AgZn2AlSe4 [I-42m]; AMSET without the carriers' screening of phonons (r2SCAN's bands fitted to HSE06's, with spin-orbit coupling); μ_e (AMSET, 600 K) 137 cm² V⁻¹ s⁻¹; AMSET power factor at 600 K and optimal electron doping 4.5 μW/(cm K²); thermoelectric power from AMSET for 10¹⁹ electrons/cm³ at 600 K -166 μV/K; maximum figure of merit zT under electron doping at 600 K using an assumed lattice thermal conductivity 0.22; AMSET electron mobility along the second-best axis at 600 K 131 cm² V⁻¹ s⁻¹; 1/τ_POP (electrons, pure crystal, 600 K) 73.4 per ps
BaGa2SiSe6 [P1]; AMSET without the carriers' screening of phonons (r2SCAN's bands fitted to HSE06's, with spin-orbit coupling); μ_e (AMSET, 600 K) 12 cm² V⁻¹ s⁻¹; AMSET power factor at 600 K and optimal electron doping 6.4 μW/(cm K²); thermoelectric power from AMSET for 10¹⁹ electrons/cm³ at 600 K -346 μV/K; maximum figure of merit zT under electron doping at 600 K using an assumed lattice thermal conductivity 0.25; AMSET electron mobility along the second-best axis at 600 K 5 cm² V⁻¹ s⁻¹; 1/τ_POP (electrons, pure crystal, 600 K) 277.1 per ps